DFT results

LaLuO$_{3}$/PbHf$_{x}$Sn$_{1-x}$O$_{3}$ (x = 0.75) heterojunction (substrate: BaSnO$_{3}$(001))
functional: a dielectric-dependent hybrid+SOC
remark: this method failed a lab check: barrier for electrons
electron barrier from the first layer into the second: -3.035 eV